Compound	Space group	Functional	Remark	Result
Co$_{4}$Ge$_{4}$La$_{3}$	No. 71	DFT (PBE)	-	unit cell volume 420.9 Å³; number of atoms in the cell 22
Pt$_{7}$Sn	No. 225	r2SCAN meta-GGA	-	volume of the unit cell 507.1 Å³; number of formula units Z 4
BaO (baria)	No. 194	TPSS	-	volume of the unit cell 99.69 Å³; number of atoms in the cell 4
pyrochlore-type lanthanum zirconium oxide	-	r2SCAN meta-GGA	-	unit cell volume (88 atoms) 1265 Å³
ZnCoFe4O8	F-43m	r2SCAN+U	-	cell volume V 604.2 Å³; number of atoms in the cell 56
AsAu	No. 19	r2SCAN+rVV10	-	unit cell volume 329.1 Å³; number of formula units Z 8
AsFS$_{3}$Se$_{2}$	No. 1	HSE06+D3(BJ)	doubtful: it relaxed to a cell whose proportions differ from the given one's by over 8%	unit-cell volume (Z = 1) 165.1 Å³
Ga$_{3}$Pt$_{4}$Sr$_{2}$Ti	No. 115	r2SCAN meta-GGA	-	cell volume V (Z = 1) 197.0 Å³
MoIBr3	P-1	r2SCAN+rVV10	-	unit cell volume (20 atoms) 641.2 Å³; volume per atom 32.06 Å³
Ag$_{2}$SSnTe$_{2}$	No. 36	r2SCAN meta-GGA	-	unit cell volume (Z = 4) 724.3 Å³
BaHfO$_{6}$SrZr	No. 216	DFT (PBE)	-	unit cell volume (40 atoms) 588.8 Å³
Eu$_{2}$GePd$_{2}$	No. 43	PBE+U	-	unit cell volume 950.8 Å³; number of formula units Z 8
CoMoTa$_{6}$W$_{4}$	No. 44	HSE06 hybrid DFT	-	unit cell volume (24 atoms) 392.1 Å³
K2ZrTe3	P21/c	r2SCAN+rVV10	-	unit cell volume (24 atoms) 857.0 Å³; volume per atom 35.71 Å³
In$_{7}$P$_{6}$Sb	No. 160	GFN1-xTB (tight binding)	-	cell volume V (hexagonal axes, Z = 3) 1155 Å³
Nb$_{6}$PtW	No. 139	PET-OMAD-S (machine-learned potential)	-	volume of the conventional unit cell 271.3 Å³; number of formula units Z 2; volume per atom 16.96 Å³